Calculated properties

MACE-MPA-0 (machine-learned potential) run on rhombohedral zinc manganese fluoride ZnMnF6 (R-3) finished: volume of the conventional unit cell (hexagonal axes) = 314.6 Å³, number of atoms in the cell = 24, volume per atom = 13.11 Å³
r2SCAN run on tetragonal Ca-Hg compound Ca3Hg2 (P4/mbm) finished: unit cell volume (10 atoms) = 301.6 Å³
r2SCAN run on cubic scandium rhodium sulfide ScRhS (F-43m) finished: conventional cell volume (Z = 4) = 205.0 Å³
r2SCAN+rVV10 run on rhombohedral thallium barium selenide Tl4Ba3Se5 (R-3m) finished: volume of the unit cell (hexagonal axes) = 1255 Å³, number of atoms in the cell = 36